Within DFT (r2SCAN), BaMg$_2$In$_3$ (P6$_3$/mmc) is found to have an E above hull of 120 meV atom⁻¹, an E$_{coh}$ of 2.41 eV per atom, a D(E$_F$) of 0.54 per eV per atom, a band value of the electronic specific heat coefficient of 7.56 mJ/(mol K²) and a ρ of 5.02 g/cm³.

Within PBEsol+DMFT, PdNi$_2$ (P$\bar{3}$m1) is found to have an electronic heat capacity coefficient of 73.41 mJ/(mol K²).

Within DFT (r2SCAN), Sr3Lu4O9 (R3) is found to have a phonon contribution to the entropy (T = 50 K) of 37 J/(mol K), a phonon contribution to the entropy (T = 100 K) of 122 J/(mol K), a phonon contribution to the entropy (T = 200 K) of 282 J/(mol K), a phonon contribution to the entropy (T = 298 K) of 406 J/(mol K), a phonon contribution to the entropy (T = 600 K) of 659 J/(mol K) and a phonon contribution to the entropy (T = 1000 K) of 858 J/(mol K).

MnSc2HfS6 (R3) was studied in DFT (r2SCAN), where its phonon contribution to the entropy (T = 50 K) equals 24 J/(mol K), its phonon contribution to the entropy (T = 100 K) equals 86 J/(mol K), its phonon contribution to the entropy (T = 200 K) equals 205 J/(mol K), its phonon contribution to the entropy (T = 298 K) equals 291 J/(mol K), its phonon contribution to the entropy (T = 600 K) equals 457 J/(mol K) and its phonon contribution to the entropy (T = 1000 K) equals 582 J/(mol K).

MgGa$_3$ (Pm$\bar{3}$m) was studied in PET-OMAD-S (machine-learned potential), where its lowest optical phonon frequency at Γ (imaginary shown as negative) equals 89.84 cm⁻¹, its mean linear expansion coefficient α at 300 K equals 19.09 ×10⁻⁶ K⁻¹, its overall Grueneisen parameter (T = 300 K) equals 1.358, its C$_p$ at 300 K equals 98.92 J/(mol K) and its S at 298.15 K equals 171.36 J/(mol K).

Ti$_3$NbC$_2$ (R$\bar{3}$m) was studied in PBEsol+DMFT at 600 K with a fixed double counting, where its spectral weight on magnetic ions normalised to the total at the poorer edge of the DMFT energy gap, assigned 0 if there is no gap or a broad band sets it equals 0.00 % and its electronic heat capacity coefficient by DMFT equals 11.46 mJ/(mol K²).

Within DFT (r2SCAN), Ba$_2$ZnSbO$_6$ (R$\bar{3}$m) is found to have a constant-volume heat capacity (Cv, 50 K) of 53 J/(mol K), a constant-volume heat capacity (Cv, 100 K) of 111 J/(mol K), a constant-volume heat capacity (Cv, 200 K) of 177 J/(mol K), a constant-volume heat capacity (Cv, 298 K) of 208 J/(mol K), a constant-volume heat capacity (Cv, 600 K) of 237 J/(mol K) and a constant-volume heat capacity (Cv, 1000 K) of 245 J/(mol K).

Ba2Ni7F18 (P-1) was studied in r2SCAN+U, where its phonon contribution to the entropy (T = 50 K) equals 43 J/(mol K), its phonon contribution to the entropy (T = 100 K) equals 165 J/(mol K), its phonon contribution to the entropy (T = 200 K) equals 429 J/(mol K), its phonon contribution to the entropy (T = 298 K) equals 643 J/(mol K), its phonon contribution to the entropy (T = 600 K) equals 1075 J/(mol K) and its phonon contribution to the entropy (T = 1000 K) equals 1409 J/(mol K).

Within PBEsol+DMFT, Ni$_7$Ag (Fm$\bar{3}$m) is found to have an electronic heat capacity coefficient of 172.88 mJ/(mol K²).

Fe$_3$Co$_2$Ir (Cmmm) was studied in DFT (r2SCAN), where its E above hull equals 16 meV atom⁻¹, its E$_{coh}$ equals 5.29 eV per atom, its D(E$_F$) equals 0.56 per eV per atom, its band value of the electronic specific heat coefficient equals 7.86 mJ/(mol K²), its ρ equals 10.8 g/cm³ and its formation energy per atom including spin-orbit coupling equals -0.195 eV per atom.

Within r2SCAN+rVV10, glassy (Al$_2$O$_3$)$_{0.639}$(SiO$_2$)$_{0.279}$(SrO)$_{0.082}$ (remark: a learned potential made the glass) is found to have a vibrational entropy at 300 K of 1.67 k_B per atom and an E$_{ZPE}$ of 92.2 meV atom⁻¹.

Within DFT (r2SCAN), Zr$_{10}$Si$_7$ (P$\bar{3}$1m) is found to have an E above hull of 77 meV atom⁻¹, an E$_{coh}$ of 6.13 eV per atom, a D(E$_F$) of 0.43 per eV per atom, a band value of the electronic specific heat coefficient of 17.2 mJ/(mol K²) and a ρ of 5.72 g/cm³.